orthorhombic Rh3Co2Ru2Ti (Pmm2) was studied in r2SCAN meta-GGA, where its density of states within about 0.4 eV of the Fermi level equals 0.916 states/eV per atom, its spin polarisation near the Fermi level equals -14.58 % and its largest spin moment on one atom equals 1.944 μB.
orthorhombic PtPdCo2 (Cmmm) was studied in DFT (PBEsol), where its density of states within about 0.4 eV of the Fermi level equals 1.194 states/eV per atom, its spin polarisation near the Fermi level equals -64.51 %, its highest zone-centre vibration of the computed cell equals 266.4 cm⁻¹ and its largest spin moment on one atom equals 1.865 μB.
The Hf_Ba defect (site 2 of 3) in tetragonal Ba3LaTi4O12 (P4/mmm) (1 in 6) was studied in HSE12, where its density of states within about 0.4 eV of the Fermi level equals 0.237 states/eV per atom.
orthorhombic Hf3Co4Ge4 (Immm) was studied in HSE06 hybrid DFT, where its density of states within about 0.4 eV of the Fermi level equals 0.357 states/eV per atom.
The O_i (q = 0) defect in cubic SrPdAg4 (F-43m) (24-atom cell) was studied in r2SCAN meta-GGA, where its density of states within about 0.4 eV of the Fermi level equals 0.280 states/eV per atom.
Within r2SCAN meta-GGA, tetragonal HfWSi (P4/nmm) is found to have a density of states within about 0.4 eV of the Fermi level of 0.514 states/eV per atom and a highest zone-centre vibration of the computed cell of 375.0 cm⁻¹.
Ca2AlGaN2 (P4mm) was studied in r2SCAN meta-GGA (remark: doubtful), where its density of states within about 0.4 eV of the Fermi level equals 0.159 states/eV per atom.
The Ga_Mo defect (site 1 of 2) in hexagonal MoN (P63/mmc) (1 in 16) was studied in r2SCAN+SOC, where its density of states within about 0.4 eV of the Fermi level equals 0.368 states/eV per atom.
Within optB88-vdW, orthorhombic Pt3Pd3Ag3InGa2 (Cmm2) is found to have a density of states within about 0.4 eV of the Fermi level of 0.284 states/eV per atom.
Within DFT (PBEsol), TiNi2Pt2 (P2/c) (2 + 2 superlattice) is found to have a density of states within about 0.4 eV of the Fermi level of 1.291 states/eV per atom, a spin polarisation near the Fermi level of -20.52 % and a largest spin moment on one atom of 0.568 μB.
hexagonal WCo (P63/mmc) was studied in HSE06 hybrid DFT, where its density of states within about 0.4 eV of the Fermi level equals 0.573 states/eV per atom.
Within HSE12s, Nb5Fe (C2/m) is found to have a density of states within about 0.4 eV of the Fermi level of 0.826 states/eV per atom, a spin polarisation near the Fermi level of -4.93 % and a largest spin moment on one atom of 3.419 μB.